Simulation summary

## bismuth cobalt ruthenium oxide (BiCoRuO<sub>6</sub>) (P312)
r2SCAN+U results
vibrational entropy (50 K): 13.5 J/(mol K)
vibrational entropy (100 K): 44.1 J/(mol K)
vibrational entropy (200 K): 112.5 J/(mol K)
vibrational entropy (298 K): 172.8 J/(mol K)
vibrational entropy (600 K): 307.8 J/(mol K)
vibrational entropy (1000 K): 416.7 J/(mol K)